First-principles data

compound; symmetry; functional; electronic heat capacity coefficient γ [mJ/(mol K²)]
BaCrPO6; P312; PBEsol+DMFT; 49.230
orthorhombic Ti2TaHfN4; Pmmm; PBEsol+DMFT; 8.728
HfMoN2; Pmma; PBEsol+DMFT; 2.552
tetragonal Ir4Ru5; I4/mmm; PBEsol+DMFT; 21.609
orthorhombic Ti6Ta3ZrHf2; Cmmm; PBEsol+DMFT; 43.76
tetragonal NiCuCaP2; I-4m2; PBEsol+DMFT; 3.500
1T-TiTe2; P-3m1; PBEsol+DMFT; 3.786
tetragonal Co4NbTi; P4_122; PBEsol+DMFT; 38.658